| compound | space group | theory | result |
|---|---|---|---|
| YMgAl | P63/mmc | DFT (PBEsol) | unit cell volume (Z = 4) 273.7 Å³ |
| In2Ga3BAs6 | Pmm2 | AM05 | unit cell volume 273.8 Å³; number of atoms in the cell 12 |
| Mg3B2N4 | P42/mcm | DFT (r2SCAN) | unit cell volume 266.4 Å³; number of atoms in the cell 18 |
| VTa2NbO8 | Imm2 | DFT (PBEsol) | unit cell volume (24 atoms) 271.3 Å³ |
| La6YRh4 | P1 | DFT (r2SCAN) | unit cell volume (Z = 1) 304.9 Å³; volume per atom 27.72 Å³ |
| CaPb2MoO6 | C2/m | hybrid DFT (HSE06) | unit cell volume 283.6 Å³; number of formula units Z 2 |
| Sr2AuIn3 | Fmmm | DFT (r2SCAN) | unit cell volume 1374 Å³; number of formula units Z 8 |
| CaHfPt2Sn | I-4m2 | vdW-DF3-opt2 | unit cell volume (Z = 2) 217.5 Å³ |
| CuAuCdO | P4mm | DFT (r2SCAN) | unit cell volume 1111 Å³; number of atoms in the cell 80 |
| Na2SnGeP2 | Pm | r²SCAN+rVV10 | unit cell volume 140.4 Å³; number of formula units Z 1 |
| tetragonal CsO2 | I4/mmm | r²SCAN0 | unit cell volume 140.8 Å³; number of formula units Z 2 |
| ordered Mg0.75Zn0.25Se | Cm | DFT (LDA) | unit cell volume (16 atoms) 397.5 Å³ |
| PtNi2 | I4/mmm | DFT (PBEsol) | unit cell volume (6 atoms) 72.45 Å³ |
| GdCuO3 | R-3c | r²SCAN+U | unit cell volume (hexagonal axes) 326.4 Å³; number of formula units Z 6 |
| In3Ge | Fm-3m | DFT (LDA) | unit cell volume (16 atoms) 369.9 Å³ |
| BaZr4O9 | Pmmn | rigid-ion Morse (force field) | unit cell volume (Z = 2) 436.3 Å³ |
| Zr3Ir2RhGa3 | P-62m | PET-OMat-S (machine-learned potential) | unit cell volume 155.6 Å³; number of atoms in the cell 9 |
| CaSi2Sb | P21/m | DFT (r2SCAN) | unit cell volume (80 atoms) 2086 Å³ |
| Zn15BeGa8O16N8 | P1 | B3LYP | unit cell volume (48 atoms) 569.8 Å³ |
| Hf2N (dihafnium nitride) | I41/amd | TM | unit cell volume (Z = 4) 183.9 Å³ |
| Mg3Cd3Se2Te4 | P3m1 | PET-MAD-S 1.6 (machine-learned potential) | unit cell volume 383.4 Å³; number of atoms in the cell 12 |
| TlCu2Se2 | P-3m1 | r²SCAN+rVV10 | unit cell volume 106.7 Å³; number of formula units Z 1 |
| Pt4NiCuGa2 | P4/mmm | DFT (PBEsol) | unit cell volume 109.4 Å³; number of atoms in the cell 8 |
| VB2 (vanadium diboride) | P63/mmc | DFT (PBEsol) | unit cell volume 98.13 Å³; number of atoms in the cell 12 |